Ti2V2Ni (I4/mmm) by r²SCAN -> cell volume V (10 atoms) 140.3 Å³
Ag<sub>3</sub>Hg(PO<sub>4</sub>)<sub>2</sub> (C2/m, no. 12) by r²SCAN -> cell volume V 357.0 Å³, number of formula units Z 2
Bi<sub>2</sub>Se (P-3m1, no. 164) by r2SCAN+rVV10 -> cell volume V (Z = 4) 373.1 Å³, volume per atom 31.09 Å³
K<sub>2</sub>Na<sub>3</sub>Ag<sub>3</sub>Se<sub>4</sub> (Cm, no. 8) by AM05 -> cell volume V (24 atoms) 674.8 Å³, volume per atom 28.12 Å³
potassium hexafluorotantalate (Fm-3m, no. 225) by MS2 -> cell volume V 760.3 Å³, number of atoms in the cell 32
W<sub>4</sub>AlC (I422, no. 97) by HSE06 -> cell volume V (12 atoms) 159.9 Å³
MgCd<sub>2</sub>Zn<sub>3</sub>Se<sub>6</sub> (P31m, no. 157) by GGA-PBE (remark: doubtful: the cell isn't fully relaxed) -> cell volume V (Z = 1) 317.9 Å³
Mg<sub>2</sub>ScTaO<sub>6</sub> (Pmm2, no. 25) by MACE-MPA-0 (machine-learned potential) -> cell volume V (10 atoms) 140.3 Å³
Mn<sub>2</sub>Rh<sub>3</sub>P (P-3m1, no. 164) by PET-OMat-S (machine-learned potential) -> cell volume V 81.84 Å³, number of formula units Z 1
GeTiO<sub>4</sub> (Cmmm, no. 65) by GGA-PBEsol -> cell volume V (Z = 2) 119.1 Å³
aluminum antimonide (P6<sub>3</sub>/mmc, no. 194) by r²SCAN -> cell volume V (4 atoms) 93.60 Å³
In<sub>3</sub>Al<sub>2</sub>B<sub>3</sub>P<sub>8</sub> (P222, no. 16) by PET-OMAD-S+D3(BJ) (machine-learned potential) -> cell volume V (16 atoms) 285.1 Å³
ordered ZnTe<sub>0.8</sub>S<sub>0.2</sub> (Imm2, no. 44) by r2SCANh -> cell volume V 531.8 Å³, number of atoms in the cell 20, volume per atom 26.59 Å³
ordered YOCl<sub>0.5</sub>Br<sub>0.5</sub> (P4mm, no. 99) by SOGGA -> cell volume V 106.0 Å³, number of atoms in the cell 6
Ir2Si (Fm-3m) by r²SCAN -> cell volume V 176.5 Å³, number of formula units Z 4
gold by GGA-PBEsol -> cell volume V 67.90 Å³, number of atoms in the cell 4, volume per atom 16.97 Å³
PbSrRu<sub>2</sub>O<sub>6</sub> (Amm2, no. 38) by GGA-PBEsol -> cell volume V (20 atoms) 240.4 Å³
HfMoN2 (P-6) by GGA-PBEsol -> cell volume V (12 atoms) 135.9 Å³
Ti<sub>3</sub>Fe<sub>4</sub>Ga (P4/mmm, no. 123) by SCAN -> cell volume V (8 atoms) 99.00 Å³
HfTiN<sub>2</sub>Cl<sub>2</sub> (P2<sub>1</sub>/m, no. 11) by r2SCAN+rVV10 -> cell volume V 215.8 Å³, number of formula units Z 2, volume per atom 17.98 Å³
MgCd<sub>2</sub>WN<sub>4</sub> (I-42m, no. 121) by r²SCAN -> cell volume V (Z = 2) 232.5 Å³
LiCd(OH)<sub>3</sub> (R3c, no. 161) by r2SCAN+D4 -> cell volume V (hexagonal axes, 48 atoms) 410.9 Å³
barium ruthenate (P2<sub>1</sub>/m, no. 11) by HSE06 -> cell volume V (Z = 2) 137.4 Å³
SnPb<sub>2</sub>SeTe<sub>2</sub> (P-3m1, no. 164) by PET-OMat-S (machine-learned potential) -> cell volume V (6 atoms) 196.6 Å³, volume per atom 32.77 Å³